We ran r²SCAN on PtRb2 (space group Fm-3m, #225) and found that its magnetic moment is 0.00 μB per formula unit.